DFT results

We ran r²SCAN on LiBrO4·H2O (C2/c, No. 15) and found that its electron Frohlich coupling is 3.27, its electron polaron binding is 212 meV, its electron polaron mass is 1.8 m_e and its mean longitudinal polar phonon is 62 meV.
We ran r²SCAN+rVV10 and r²SCAN on ZnIn4P4S (R3m, No. 160) and found that its electron Frohlich coupling is 0.198, its electron polaron binding is 7.5 meV, its electron polaron mass is 0.11 m_e, its hole Frohlich coupling is 0.500, its hole polaron binding is 19 meV and its hole polaron mass is 0.88 m_e.
We ran r²SCAN+rVV10 and r²SCAN on Ga2Se5 (I4/m, No. 87) and found that its electron Frohlich coupling is 0.686, its electron polaron binding is 17 meV, its electron polaron mass is 0.26 m_e and its mean longitudinal polar phonon is 24 meV.
When ZnIn2TeS3 (P1, No. 1) is calculated with r²SCAN+rVV10 and r²SCAN, the electron Frohlich coupling is 0.501, the electron polaron binding is 16 meV, the electron polaron mass is 0.20 m_e, the hole Frohlich coupling is 0.915, the hole polaron binding is 29 meV and the mean longitudinal polar phonon is 32 meV.
When CaP (P-6m2) is calculated with r²SCAN, the electron Frohlich coupling is 0.750, the electron polaron binding is 28 meV, the electron polaron mass is 0.31 m_e, the hole Frohlich coupling is 0.810, the hole polaron binding is 29 meV and the hole polaron mass is 0.64 m_e.
When ZnBeS2 (R3m, No. 160) is calculated with r²SCAN, the electron Frohlich coupling is 0.710, the electron polaron binding is 40 meV, the electron polaron mass is 0.46 m_e, the hole Frohlich coupling is 0.933, the hole polaron binding is 53 meV and the hole polaron mass is 0.82 m_e.
When Cd2OS (Cm) is calculated with r²SCAN, the electron Frohlich coupling is 0.444, the electron polaron binding is 19 meV, the electron polaron mass is 0.12 m_e, the hole Frohlich coupling is 1.40, the hole polaron binding is 60 meV and the mean longitudinal polar phonon is 43 meV.
When Cs2NaC6N9 (P63/m, No. 176) is calculated with r²SCAN, the electron Frohlich coupling is 4.88, the electron polaron binding is 116 meV, the electron polaron mass is 3.0 m_e and the mean longitudinal polar phonon is 22 meV.
We ran r²SCAN on Sr3P6O6N8 (P-3, No. 147) and found that its electron Frohlich coupling is 3.05, its electron polaron binding is 167 meV, its electron polaron mass is 1.3 m_e, its hole Frohlich coupling is 5.22, its hole polaron binding is 287 meV and its mean longitudinal polar phonon is 52 meV.
When Li3TaO4 (C2/m, No. 12) is calculated with r²SCAN, the electron Frohlich coupling is 3.79, the electron polaron binding is 306 meV, the hole Frohlich coupling is 4.28, the hole polaron binding is 344 meV and the mean longitudinal polar phonon is 76 meV.
We ran r²SCAN on Na2Zn(SO4)2·4H2O (P21/c, No. 14) and found that its electron Frohlich coupling is 3.40, its electron polaron binding is 190 meV, its electron polaron mass is 1.1 m_e, its hole Frohlich coupling is 18.3 and its mean longitudinal polar phonon is 53 meV.
We ran r²SCAN on HoHO (F-43m, No. 216) and found that its electron Frohlich coupling is 1.62, its electron polaron binding is 144 meV, its electron polaron mass is 0.85 m_e, its hole Frohlich coupling is 2.58, its hole polaron binding is 232 meV and its hole polaron mass is 2.8 m_e.
We ran r²SCAN on LiAlSi4O10 (P2/c, No. 13) and found that its electron Frohlich coupling is 1.85, its electron polaron binding is 188 meV, its electron polaron mass is 0.76 m_e, its hole Frohlich coupling is 7.17 and its mean longitudinal polar phonon is 99 meV.
We ran r²SCAN on Y2Hf2O5S2 (I4/mmm, No. 139) and found that its electron Frohlich coupling is 1.87, its electron polaron binding is 119 meV, its hole Frohlich coupling is 2.23, its hole polaron binding is 143 meV and its hole polaron mass is 1.9 m_e.
When ZrGeF6 (P2/c, No. 13) is calculated with r²SCAN+rVV10 and r²SCAN, the electron Frohlich coupling is 12.5, the hole Frohlich coupling is 8.21 and the mean longitudinal polar phonon is 46 meV.
When C12H6N2O4Pb (Pmn21, No. 31) is calculated with r²SCAN+rVV10 and r²SCAN, the electron Frohlich coupling is 4.76, the electron polaron binding is 124 meV, the electron polaron mass is 5.7 m_e, the hole Frohlich coupling is 5.17, the hole polaron binding is 137 meV and the hole polaron mass is 8.1 m_e.